Zr5Ni2Rh (space group I4/mcm) by r2SCAN -> energy above hull 44 meV/atom, cohesive energy 5.81 eV/atom, states at Fermi level 1.19 per eV per atom, unenhanced Sommerfeld coefficient 22.40 mJ/(mol K²), density 7.55 g/cm³
Pd2Zr2Mg (space group P42/mnm) by r2SCAN -> energy above hull 0.0 meV/atom, cohesive energy 4.85 eV/atom, states at Fermi level 0.64 per eV per atom, unenhanced Sommerfeld coefficient 7.55 mJ/(mol K²), density 7.22 g/cm³
Sn8Sr (space group I4/mmm) by r2SCAN -> energy above hull 215 meV/atom, cohesive energy 3.08 eV/atom, states at Fermi level 0.56 per eV per atom, unenhanced Sommerfeld coefficient 11.88 mJ/(mol K²), density 6.67 g/cm³, formation energy with spin-orbit coupling 0.017 eV/atom
CuScSi2 (space group Cmcm) by r2SCAN -> energy above hull 74 meV/atom, cohesive energy 4.80 eV/atom, states at Fermi level 0.22 per eV per atom, unenhanced Sommerfeld coefficient 2.04 mJ/(mol K²), density 4.44 g/cm³
RhZn2Al (space group I4/mmm) by r2SCAN -> energy above hull 52 meV/atom, cohesive energy 3.53 eV/atom, states at Fermi level 0.22 per eV per atom, unenhanced Sommerfeld coefficient 2.08 mJ/(mol K²), density 7.98 g/cm³
NiScAs2 (space group I4/mmm) by r2SCAN -> energy above hull 140 meV/atom, cohesive energy 4.41 eV/atom, states at Fermi level 0.51 per eV per atom, unenhanced Sommerfeld coefficient 4.76 mJ/(mol K²), density 6.41 g/cm³
Nb2YB6 (space group P6/mmm) by r2SCAN -> energy above hull 47 meV/atom, cohesive energy 6.75 eV/atom, states at Fermi level 0.23 per eV per atom, unenhanced Sommerfeld coefficient 4.95 mJ/(mol K²), density 6.26 g/cm³
Pt2Ca3Ge2 (space group Pbcm) by r2SCAN -> energy above hull 0.0 meV/atom, cohesive energy 4.61 eV/atom, states at Fermi level 0.36 per eV per atom, unenhanced Sommerfeld coefficient 6.02 mJ/(mol K²), density 7.10 g/cm³, formation energy with spin-orbit coupling -0.966 eV/atom